Computed values

Formula; Symmetry; System; Theory; Remark; Result
SrPtGa; P63/mmc, hexagonal; -; r2SCAN; -; formation energy -0.90 eV per atom
C3H4KN7O; P21; holes; HSE06 + SOC; The holes are so heavy that they may hop rather than move in bands, which the calculation assumes; "Seebeck coefficient at 900 K (doping 1e+18 per cm³) 797 μV/K; Seebeck coefficient at 900 K (doping 1e+19 per cm³) 599 μV/K; Seebeck coefficient at 900 K (doping 1e+20 per cm³) 400 μV/K; Seebeck coefficient at 900 K (doping 1e+21 per cm³) 199 μV/K"
olivine-type Mg2SiS4; Pnma, orthorhombic; T = 300 K; r2SCAN; -; "lattice thermal conductivity within one 100 nm grain (a) 2.3 W/(m K); lattice thermal conductivity within one 100 nm grain (b) 3.2 W/(m K); lattice thermal conductivity within one 100 nm grain (c) 4.5 W/(m K)"
tetragonal scheelite bismuth vanadium tetraoxide; I41/a, tetragonal; vanadium vacancy (Vac_V); r2SCAN with HSE06 band edges; -; zero phonon line (hole capture at charge -2) 1.77 eV
Y3C2; P-3m1; (0001) surface, ending in Y over C; r2SCAN+rVV10; -; work function 3.67 eV
GaP(110) on a WS2(0001) substrate; -; -; r2SCAN+rVV10; -; "work of separation 0.25 J/m²; shortest distance across 3.35 Å; interface dipole 0.00 eV"
RuCu3Al2; Cmmm; on the lattice of NiCu3Al2; PBEsol; -; density of states within about 0.2 eV of the Fermi level 0.445 states/eV per atom
ferric niobate; I-4m2, tetragonal; -; HSE06; -; sizes of the largest moments within atomic spheres (Fe) 4.00 μB